Computed values

Ir₂La₃NiZn₃ (P6̄2m, hexagonal); LAK (remark: doubtful: it includes the strain energy of another functional's geometry); mixing energy relative to LaIrZn and LaNiZn in the P6̄2m structure -21.11 meV/atom